## Pt6FeV2 (P-62m)
r²SCAN results
average volume of vanadium atoms by Bader partitioning: 9.4 Å^3
average volume of iron atoms by Bader partitioning: 9.5 Å^3
average volume of platinum atoms by Bader partitioning: 17.1 Å^3

## Al8Rh2Sr (Pbam)
r²SCAN results
average volume of strontium atoms by Bader partitioning: 18.2 Å^3
average volume of rhodium atoms by Bader partitioning: 36.5 Å^3
average volume of aluminum atoms by Bader partitioning: 12.8 Å^3

## TcCa2NaH6 (Fm-3m)
r²SCAN results
average volume of sodium atoms by Bader partitioning: 7.7 Å^3
average volume of calcium atoms by Bader partitioning: 13.9 Å^3
average volume of technetium atoms by Bader partitioning: 18.6 Å^3
average volume of hydrogen atoms by Bader partitioning: 8.9 Å^3

## α-Cu2BaSe2
r²SCAN results
average volume of barium atoms by Bader partitioning: 25.3 Å^3
average volume of copper atoms by Bader partitioning: 14.6 Å^3
average volume of selenium atoms by Bader partitioning: 26.9 Å^3

## Rh3LiFr2F12 (R-3m)
r²SCAN results
average volume of francium atoms by Bader partitioning: 39.8 Å^3
average volume of lithium atoms by Bader partitioning: 3.0 Å^3
average volume of rhodium atoms by Bader partitioning: 12.0 Å^3
average volume of fluorine atoms by Bader partitioning: 13.7 Å^3

## Sn7Zn2Ba3 (Cmmm)
r²SCAN results
average volume of barium atoms by Bader partitioning: 28.0 Å^3
average volume of zinc atoms by Bader partitioning: 19.9 Å^3
average volume of tin atoms by Bader partitioning: 33.4 Å^3

## Mn2EuO3 (P-3m1)
r2SCAN+U results
average volume of europium atoms by Bader partitioning: 16.2 Å^3
average volume of manganese atoms by Bader partitioning: 10.2 Å^3
average volume of oxygen atoms by Bader partitioning: 12.9 Å^3

## AlCu2SeS2 (Cc)
r²SCAN results
average volume of copper atoms by Bader partitioning: 13.6 Å^3
average volume of aluminum atoms by Bader partitioning: 5.8 Å^3
average volume of selenium atoms by Bader partitioning: 31.1 Å^3
average volume of sulfur atoms by Bader partitioning: 25.3 Å^3

## InNaP2S6 (Fdd2)
r2SCAN+rVV10 results
average volume of sodium atoms by Bader partitioning: 9.6 Å^3
average volume of indium atoms by Bader partitioning: 15.0 Å^3
average volume of phosphorus atoms by Bader partitioning: 10.9 Å^3
average volume of sulfur atoms by Bader partitioning: 32.9 Å^3